Na<sub>3</sub>Ce<sub>3</sub>SnS<sub>8</sub> in R-3m by r²SCAN+rVV10 => E_above_hull 48 meV/atom, cohesion energy 4.71 eV atom⁻¹, Fermi-level density of states 0.65 per eV per atom, bare linear specific-heat coefficient γ<sub>b</sub> 22.9 mJ/(mol K²), volumetric mass density 3.82 g/cm^3, formation energy per atom including spin-orbit coupling -1.744 eV atom⁻¹
Y<sub>3</sub>AgGa<sub>3</sub>Ge<sub>2</sub> in P-62m by DFT-r2SCAN => E_above_hull 80 meV/atom, cohesion energy 4.17 eV atom⁻¹, Fermi-level density of states 0.38 per eV per atom, bare linear specific-heat coefficient γ<sub>b</sub> 8.01 mJ/(mol K²), volumetric mass density 6.59 g/cm^3
Tl2U2TiSe6 in C2/m by r²SCAN+rVV10 => E_above_hull 51 meV/atom, cohesion energy 4.65 eV atom⁻¹, Fermi-level density of states 0.28 per eV per atom, bare linear specific-heat coefficient γ<sub>b</sub> 7.4 mJ/(mol K²), volumetric mass density 7.21 g/cm^3, formation energy per atom including spin-orbit coupling -1.175 eV atom⁻¹
CaCu5-type ThFe<sub>5</sub> by DFT-r2SCAN => E_above_hull 17 meV/atom, cohesion energy 4.86 eV atom⁻¹, Fermi-level density of states 0.70 per eV per atom, bare linear specific-heat coefficient γ<sub>b</sub> 9.96 mJ/(mol K²), volumetric mass density 9.27 g/cm^3, formation energy per atom including spin-orbit coupling -0.001 eV atom⁻¹